[hybrid DFT (HSE06)] double perovskite Ba2InNbO6, La at the Ba position (La_Ba) (remark: further charges may be stable): donor level (0/+1) above E_v = 4.35 eV, donor ionization energy (0/+1) = 0.77 eV
[r2SCAN+rVV10] Sr4Pd2Bi5 (P2/m): average net Bader charge per Sr atom = 1.39 e, average net Bader charge per Pd atom = -0.92 e, average net Bader charge per Bi atom = -0.75 e
[r2SCAN with HSE06 band edges] NdBi2O4Br (P4/mmm), O-on-Br antisite defect (O_Br), growth conditions giving the lowest defect formation energy: formation energy (charge -1, Fermi level at VBM) = 2.76 eV
[r2SCAN with HSE06 band edges] KC3O4N3 (C2/m), Cl at the O position (Cl_O), Wyckoff position 8j (0.19, 0.25, 0.69) (remark: further charges may be stable): number of unpaired electrons in the +1 charge state = 0.00, number of unpaired electrons in the 0 charge state = 1, number of unpaired electrons in the -1 charge state = 0.00
[DFT (r2SCAN)] MoRu3P2 (Pmn21): K_0 = 273 GPa
[DFT (r2SCAN)] Na2CuCl4 (C2/m): effective electron mass in the b direction = 12 m_0, electron effective mass perpendicular to the bc plane = 22 m_0
[r2SCAN+rVV10] Os(0001) on Ta2O5(110) (B-type pentoxide structure) (remark: this method failed a lab check: a work of adhesion's change between two substrates): work of interfacial separation per unit area = 1.43 J/m², min(W_sep, 2γ_metal) = 1.43 J/m², Young–Dupré contact angle = 128 degrees
[MS-B86bl] HfZr2Ti4N7 (R3m): D(E) averaged from about 0.4 eV below to about 0.4 eV above E_F = 0.375 states/eV per atom